Computed values

Ca4BiSb3Se8F4 [I4mm] was studied in optB88-vdW (remark: doubtful: it includes the strain energy of another functional's geometry), where its energy of mixing ΔE_mix (reference states: CaBiSe2F and CaSbSe2F, both in space group P4/nmm) equals 0.712 meV atom⁻¹.